Computed values

Ba4Zr3O10 in I4/mmm
functional: r2SCAN, harmonic, at constant volume
constant-volume heat capacity at 298 K (r2SCAN, harmonic approximation): 359 J/(mol K)

trigonal Th$_3$SeS$_2$ in P$\bar{3}$m1, No. 164
functional: r2SCAN, harmonic, at constant volume
constant-volume heat capacity at 298 K (r2SCAN, harmonic approximation): 139.8 J/(mol K)

hexagonal Zn$_4$CuCa in P$\bar{6}$m2, No. 187, element: Zn
functional: r2SCAN, harmonic, at constant volume
constant-volume heat capacity at 298 K (r2SCAN, harmonic approximation): 143.4 J/(mol K)

rock-salt ScAs, at: L
functional: r2SCAN, harmonic, at constant volume
constant-volume heat capacity at 298 K (r2SCAN, harmonic approximation): 46.4 J/(mol K)

monazite-type CaSeO$_4$
functional: r2SCAN+rVV10, harmonic, at constant volume
constant-volume heat capacity at 298 K (r2SCAN, harmonic approximation): 109.8 J/(mol K)

orthorhombic Nb$_3$B$_4$ in Immm, No. 71
functional: r2SCAN, harmonic, at constant volume
constant-volume heat capacity at 298 K (r2SCAN, harmonic approximation): 121.1 J/(mol K)

trigonal SnGe$_2$O$_6$ in P$\bar{3}$1m, No. 162
functional: r2SCAN, harmonic, at constant volume
constant-volume heat capacity at 298 K (r2SCAN, harmonic approximation): 155.7 J/(mol K)

In3Al5O12 in Ia-3d
functional: r2SCAN, harmonic, at constant volume
constant-volume heat capacity at 298 K (r2SCAN, harmonic approximation): 350 J/(mol K)

orthorhombic Be$_2$Ti$_5$B$_8$ in Amm2, No. 38, element: Ti
functional: r2SCAN, harmonic, at constant volume
constant-volume heat capacity at 298 K (r2SCAN, harmonic approximation): 226 J/(mol K)

cubic Bi$_8$AlNi$_8$Pr$_7$ in F$\bar{4}$3m, No. 216
functional: r2SCAN, harmonic, at constant volume
constant-volume heat capacity at 298 K (r2SCAN, harmonic approximation): 581 J/(mol K)

KIO3 in R3c
functional: r2SCAN, harmonic, at constant volume
constant-volume heat capacity at 298 K (r2SCAN, harmonic approximation): 102.0 J/(mol K)
lab value: KIO3 (P1): heat capacity 106.5 J/(mol K) (298 K)

orthorhombic Cu$_3$SeS$_2$ in Imm2, No. 44
functional: r2SCAN, harmonic, at constant volume
constant-volume heat capacity at 298 K (r2SCAN, harmonic approximation): 138.0 J/(mol K)

orthorhombic AgCuCa$_2$ in Amm2, No. 38
functional: r2SCAN, harmonic, at constant volume
constant-volume heat capacity at 298 K (r2SCAN, harmonic approximation): 96.8 J/(mol K)

tetragonal SnGe$_5$Si$_4$ in I$\bar{4}$, No. 82
functional: r2SCAN, harmonic, at constant volume
constant-volume heat capacity at 298 K (r2SCAN, harmonic approximation): 219 J/(mol K)

tetragonal Be$_2$PoTe in I$\bar{4}$2d, No. 122
functional: r2SCAN+rVV10, harmonic, at constant volume
constant-volume heat capacity at 298 K (r2SCAN, harmonic approximation): 83.6 J/(mol K)

triclinic Ti$_2$O(PO$_4$)$_2$·2H$_2$O in P$\bar{1}$, No. 2
functional: r2SCAN+rVV10, harmonic, at constant volume
constant-volume heat capacity at 298 K (r2SCAN, harmonic approximation): 279 J/(mol K)